Calculated properties

According to PBEsol, Ba3ZnN2O [P4/mmm, No. 123] has a volume of the conventional unit cell of 151.0 Å³ and a number of atoms in the cell of 7.
At the r2SCAN level, Ba2Hg5In [Pmmn] shows a cell volume V of 487.4 Å³ and a number of atoms in the cell of 16.
At the MACE-MPA-0 (machine-learned potential) level, PbSrTi2O6 [Fm-3m] shows a volume of the unit cell (40 atoms) of 497.0 Å³.
According to r2SCAN, Cu2SiO3 [Immm, No. 71] has a unit cell volume of 1614 Å³ and a number of atoms in the cell of 96.
According to r²SCAN+rVV10, VWReS6 [P6_3/m, No. 176] has a unit-cell volume (18 atoms) of 320.6 Å³.
According to PBEsol, TaNbRu2 [P4/mmm, No. 123] has a cell volume V of 62.23 Å³ and a number of formula units Z of 1.
At the r²SCANh level, NaCaTi2VSiO10 [P1, No. 1] shows a conventional cell volume of 189.8 Å³ and a number of formula units Z of 1.
According to PBEsol, Ga2AlAs3 [I-4m2] has a volume of the unit cell (12 atoms) of 276.1 Å³.